DFT results

KAgTeS3 in P21/c
functional: r2SCAN+rVV10
conventional cell volume (Z = 4): 622.6 Å³

YScAlN3 in Imm2
functional: LDA
conventional cell volume (Z = 2): 133.4 Å³
volume per atom: 11.12 Å³

BaAu2BAs in I4mm
functional: PBEsol
conventional cell volume (10 atoms): 229.0 Å³

TlCoF6 in Fm-3m
functional: r2SCAN+U
conventional cell volume (Z = 4): 537.0 Å³
volume per atom: 16.78 Å³

HfSeH2 in Pmn21
functional: r2SCAN+SOC
conventional cell volume (Z = 2): 95.61 Å³
volume per atom: 11.95 Å³

C20H24Mo2N2O8 in P-1
functional: r2SCAN+rVV10
conventional cell volume (56 atoms): 535.9 Å³

HfZrTiWS8 in P2/m
functional: r2SCAN+rVV10
conventional cell volume (Z = 1): 244.6 Å³
volume per atom: 20.38 Å³

LaAl in Cmcm
functional: PBEsol
conventional cell volume (Z = 8): 407.2 Å³

LiSr2InBr6 in R3
functional: r2SCAN+rVV10
conventional cell volume (hexagonal axes, Z = 3): 1016 Å³

TiIrRuSn in I-4m2
functional: HSE06
conventional cell volume: 123.1 Å³
number of atoms in the cell: 8
volume per atom: 15.38 Å³

KY(TeO3)2 in Pnma
functional: r2SCAN+rVV10
conventional cell volume: 674.0 Å³
number of atoms in the cell: 40

La6CoIr2Pt in R3
functional: r²SCAN
conventional cell volume (hexagonal axes): 888.9 Å³
number of formula units Z: 3

SnFe3Ge2 in P6/mmm
functional: SevenNet-l3i5 (machine-learned potential)
conventional cell volume (Z = 1): 92.42 Å³
volume per atom: 15.40 Å³

NiTaF6 in Fm-3m
functional: MACE-MPA-0 (machine-learned potential)
conventional cell volume: 507.2 Å³
number of formula units Z: 4
volume per atom: 15.85 Å³

EuPdZn2In2 in Cmcm
functional: PBE+U
conventional cell volume: 536.4 Å³
number of formula units Z: 4

EuTe in Fm-3m
functional: PET-OMat-S (machine-learned potential)
conventional cell volume (Z = 4): 281.6 Å³

Mn2SiB2 in Cmmm
functional: r²SCAN
conventional cell volume (10 atoms): 90.90 Å³

AlB2-type NbB2
functional: r2SCAN+SOC
conventional cell volume: 27.69 Å³
number of atoms in the cell: 3

In4Al2N3Sb3 in Cm
functional: PBE
conventional cell volume (Z = 2): 517.0 Å³

CoPb8 in P-62m
functional: PBEsol
conventional cell volume (Z = 1): 246.8 Å³

SrCaSb2N2 in Pm
functional: PET-OMAD-S (machine-learned potential)
conventional cell volume: 130.7 Å³
number of formula units Z: 1
volume per atom: 21.78 Å³

Ru4BeSi3 in I4/mmm
functional: r²SCAN
conventional cell volume (16 atoms): 190.4 Å³
volume per atom: 11.90 Å³

SrCa2Sb2 in P-3m1
functional: PBEsol
conventional cell volume (5 atoms): 175.2 Å³
volume per atom: 35.04 Å³

Mn2NiCuSb2 in R3m
functional: PET-OMat-S (machine-learned potential)
conventional cell volume (hexagonal axes, 18 atoms): 326.3 Å³
volume per atom: 18.13 Å³

Hf4ZrC4 in I4/m
functional: r²SCAN
conventional cell volume: 252.7 Å³
number of formula units Z: 2

CsLi2TeBr in I4mm
functional: r2SCAN-L
conventional cell volume: 306.0 Å³
number of formula units Z: 2

Sc3Al5O12 in Ia-3d
functional: r²SCAN
conventional cell volume: 1589 Å³
number of formula units Z: 8

RuGe in C2/m
functional: HSE06
conventional cell volume: 240.0 Å³
number of atoms in the cell: 16

CsAu3S2 in P-3m1
functional: PET-OMAD-S (machine-learned potential)
conventional cell volume (6 atoms): 172.3 Å³

MoV3O8 in C2/m
functional: PBEsol
conventional cell volume: 239.1 Å³
number of atoms in the cell: 24

D022 NbAl3 in I4/mmm
functional: LDA
conventional cell volume (Z = 2): 122.3 Å³

ZrMnCoGe in F-43m
functional: WC
conventional cell volume (Z = 4): 214.0 Å³